We ran r2SCAN+rVV10 on α-Pb₃O₂(SO₄) and found that its m*_h,a is 1.6 m_e and its hole effective mass along b is 2.7 m_e. When Fe1 Mo3 S4 (P1̄, no. 2) is calculated with r2SCAN and PBEsol+U, the clamped-ion dielectric permittivity ε(∞) is 22.2, the ionic dielectric constant is 11.3, the n is 4.71, the birefringence magnitude is 1.919, the electronic zero-frequency reflectivity R(0) is 0.422 and the electronic polarizability α_e is 28.4 Å³ per formula unit.